Computed values

Q: What does r2SCAN+D4 give for cubic Rb2S?
A: The volume of the conventional unit cell (Z = 4) is 464.5 Å³ and the volume per atom is 38.71 Å³.

Q: What does r2SCAN+rVV10 give for half-Heusler YPtSb?
A: The volume of the conventional unit cell (12 atoms) is 282.2 Å³.

Q: What does r2SCAN give for Y2RuCo [Fm-3m]?
A: The volume of the conventional unit cell (16 atoms) is 304.3 Å³.

Q: What does MS2 give for B2 MgAg [Pm-3m]?
A: The volume of the conventional unit cell is 35.56 Å³ and the number of formula units Z is 1.

Task: estimate the r2SCAN result for KLiReF6 [P-31c].
Answer: volume of the conventional unit cell 279.2 Å³ and number of formula units Z 2

Task: estimate the GFN1-xTB (tight binding) result for Sn3Si5 [Pm].
Answer: volume of the conventional unit cell 203.8 Å³ and number of formula units Z 1

Q: What does r2SCAN give for Ba2ZnGa4Al3 [P-4m2]?
A: The volume of the conventional unit cell is 225.0 Å³ and the number of atoms in the cell is 10.

Q: What does r2SCAN give for MgMn2As2 [P-3m1]?
A: The volume of the conventional unit cell is 97.30 Å³ and the number of formula units Z is 1.

Q: What does r2SCAN give for Y5CuS4 [C2/m]?
A: The volume of the conventional unit cell is 432.4 Å³ and the number of atoms in the cell is 20.

Q: What does CHGNet 0.3.0 (machine-learned potential) give for α-GeTe [R3m]?
A: The volume of the conventional unit cell (hexagonal axes) is 162.9 Å³ and the number of atoms in the cell is 6.

Q: What does PET-OMat-S (machine-learned potential) give for ZrV3N4 [Cmmm] (remark: not the ground state)?
A: The volume of the conventional unit cell is 154.5 Å³, the number of atoms in the cell is 16 and the volume per atom is 9.659 Å³.

Task: estimate the LDA result for rhombohedral KNbO3 [R3m].
Answer: volume of the conventional unit cell (hexagonal axes, Z = 3) 186.5 Å³